compound & theory & valence offset (film less substrate) [eV] & conduction offset (film less substrate) [eV] \\
\hline
Fm-3m Ar(100) deposited on Pbca HfO$_2$(010) & r2SCAN+rVV10 with HSE06 band edges & -2.86 & 1.54 \\